DFT results

crystal  functional  remark  volume change on forming from the elements [%]  heat of formation [eV/atom]  energy above competing phases [eV/atom]
AuZn with Ni on 5 of 10 Au sites and Sb on 5 of 10 Zn sites  r2SCAN  it fails the test of stability  -4.56  -0.0927  0.1451
Cu11Sb3 with Ni on 4 of 22 Cu sites and Pb on 1 of 6 Sb sites  r2SCAN  it fails the test of stability  -12.6  0.0647  0.15